Co2Cu2Al [I4/mmm], (001) surface plane, t_film = 21.3 Å; PBEsol+DMFT; Sommerfeld constant: 29.410 mJ/(mol K²)
MgPd14Au [Amm2]; DFT (r2SCAN); ΔE_hull: 19 meV/atom; E_coh: 4.04 eV per atom; N(EF): 1.09 per eV per atom; unrenormalised electronic heat capacity coefficient: 41.1 mJ/(mol K²); theoretical density: 11.71 g/cc; DFT+SOC formation energy: -0.129 eV per atom
BaCaMgAs2 [Cmc21]; r²SCAN+rVV10; constant-volume heat capacity at 50 K: 42.5 J/(mol K); constant-volume heat capacity at 100 K: 84.0 J/(mol K); constant-volume heat capacity at 200 K: 111.0 J/(mol K); constant-volume heat capacity at 298 K: 118.0 J/(mol K); constant-volume heat capacity at 600 K: 123.0 J/(mol K); constant-volume heat capacity at 1000 K: 124.0 J/(mol K)
nickel monophosphide (NiP) [Pnma], constrained to the RuP lattice; PBEsol+DMFT; Sommerfeld constant: 3.216 mJ/(mol K²)
Ca2Ir4InGe3 [P-4m2]; DFT (r2SCAN); ΔE_hull: 46 meV/atom; E_coh: 5.29 eV per atom; N(EF): 0.40 per eV per atom; unrenormalised electronic heat capacity coefficient: 9.3 mJ/(mol K²); theoretical density: 10.51 g/cc; DFT+SOC formation energy: -0.603 eV per atom
Mo2GaC MAX phase; PBEsol+DMFT; Sommerfeld constant: 5.816 mJ/(mol K²)
KHf2Se4 [Cmcm]; r²SCAN+rVV10, harmonic; upper-to-lower edge frequency ratio of the lowest phonon band gap (r2SCAN, 1 if no gap): 1.06; zero-point vibrational energy (ZPVE) from the r2SCAN meta-GGA: 24.2 meV/atom; r2SCAN vibrational entropy at 298 K: 281.4 J/(mol K)
Mg5Sn3 [Cmmm]; DFT (r2SCAN); ΔE_hull: 125 meV/atom; E_coh: 2.41 eV per atom; N(EF): 0.31 per eV per atom; unrenormalised electronic heat capacity coefficient: 5.84 mJ/(mol K²); theoretical density: 4.21 g/cc; DFT+SOC formation energy: -0.120 eV per atom